With DFT (r2SCAN), we obtain for rhombohedral Ag2F3 [R-3c, rhombohedral] a theoretical energy gap of 0.00 eV.
Calculations on Ca2Al3 [Fdd2] with DFT (r2SCAN) yield a theoretical energy gap of 0.00 eV.
Calculations on trigonal H2Hf3Mg2N8Ta2 [P-3m1, trigonal] with DFT (r2SCAN) yield a theoretical energy gap of 0.09 eV.
With hybrid DFT (HSE06), we obtain for tetragonal Al3Ni4W [I4/mmm, tetragonal] (+2% uniaxial strain along [001], other dimensions held) a theoretical energy gap of 0.00 eV.